Within r²SCAN, TiCoRuGa in F-43m, #216 is found to have a magnetic moment of 0.00 μB/formula unit.
Within LDA, Na2MnF4 in I4/mmm is found to have a magnetic moment of 0.00 μB/formula unit.
Cs₂Bi₄S₇ in C2/m, #12 was studied in r2SCAN+rVV10, where its magnetic moment equals 0.00 μB/formula unit.
Within r²SCAN, chalcopyrite BeSnAs₂ is found to have a magnetic moment of 0.00 μB/formula unit.
Within GGA-PBEsol, YMnCo in Imma is found to have a magnetic moment of 2.45 μB/formula unit.
Within r²SCAN, HgTaS₂ in P6₃/mmc, #194 is found to have a magnetic moment of 0.00 μB/formula unit.
Within r²SCAN, Co3In2O8 in C2/m (remark: the magnetic order is undecided) is found to have a magnetic moment of 1.00 μB/formula unit.
Within rev-vdW-DF2, Pb6Zr5Se16 in C2/m is found to have a magnetic moment of 0.00 μB/formula unit.
Within GGA-PBE, potassium tetrathioantimonate in I-43m, #217 is found to have a magnetic moment of 0.00 μB/formula unit.
Within r²SCAN, Cs₂PtS₂ in Immm, #71 is found to have a magnetic moment of 0.00 μB/formula unit.
CoNi₄Zn₂Si₈ in I4/m, #87 was studied in r²SCAN, where its magnetic moment equals 0.00 μB/formula unit.
Within GGA-PBEsol, Na₆CrFeSi₂C₂O₁₄ in Pm, #6 (remark: not the ground state) is found to have a magnetic moment of 8.00 μB/formula unit.
NpPu₄O₁₀ in I4/m, #87 was studied in r2SCAN+U, where its magnetic moment equals 19.00 μB/formula unit.
Within r²SCAN, Sc3CoAl in C2/m is found to have a magnetic moment of 0.00 μB/formula unit.
Within HSEsol, Li₁₀Mg₄MoN₈ in I-4m2, #119 is found to have a magnetic moment of 0.00 μB/formula unit.
FePtNi2 in C2/m was studied in optB86b-vdW (remark: another spin order may be lower), where its magnetic moment equals 4.41 μB/formula unit.